## TiCr$_{2}$MnSe$_{6}$ [R3, no. 146]
DFT (r2SCAN) results
electron density of states mass: 3.3 m_e
effective density of conduction states at 300 K: 1.5e+20 per cm³
distance to the next conduction band of its spin: 0.08 eV
distance to the conduction bottom of the other spin: 0.56 eV
hole mass: 0.90 m_e
hole density of states mass: 2.3 m_e